Computed values

- CuAu-type InGaP2: HSE06@PBE calculated band gap 1.77 eV; vs experimental value: Ga0.5In0.5P (alloy, F-43m): band gap 1.9 eV (298 K, direct, disordered, lattice-matched to GaAs, spectroscopic ellipsometry)
- LiMnBr3 [R3c, No. 161]: r2SCAN+U+rVV10 enthalpy of formation -1.42 eV atom⁻¹